{"compound": "ordered YAgZr0.5Ti0.5S4", "space_group": "C2/m", "method": "SCAN+rVV10", "volume of the unit cell [Å³]": 629.5, "number of atoms in the cell": 28}
{"compound": "Sc4La4Sb3As", "space_group": "Amm2", "method": "r2SCAN meta-GGA", "unit cell volume [Å³]": 635.2, "number of formula units Z": 2, "volume per atom [Å³]": 26.47}